First-principles data

compound; space group; method; result
double perovskite Pr2CoTiO6; -; r²SCAN+U; C46 1.5 GPa
monoclinic Cl3 Nd5 O10 Te2; C2/m; r²SCAN; "C44 14.2 GPa; C55 17.4 GPa; C66 44.2 GPa; C15 -4.4 GPa; C25 -8.1 GPa; C35 -16.5 GPa"
rhombohedral Ge1 In4 Se8 Sn1; R3m; r²SCAN+rVV10; "C11 71.9 GPa; C12 49.8 GPa; C13 41.5 GPa; C33 48.4 GPa; C14 3.4 GPa"
monoclinic Au2 Ba3 Si4; C2/m; r²SCAN; C46 -1.4 GPa
monoclinic Cu1 Se4 Te1; P2/c; r²SCAN+rVV10; "C44 18.9 GPa; C55 18.9 GPa; C66 13.3 GPa; C15 5.7 GPa; C25 1.8 GPa; C35 5.1 GPa"
TbCuW2O8; P-1; r²SCAN; "C44 49.8 GPa; C55 55.1 GPa; C66 57.6 GPa; C14 -3.0 GPa; C15 15.9 GPa; C16 -0.3 GPa"
monoclinic La3 Ni2 Zn2; C2/m; r²SCAN; C46 2.7 GPa
Ba3Al2As4; Pnma; r²SCAN+rVV10; "C44 23.6 GPa; C55 29.8 GPa; C66 21.9 GPa"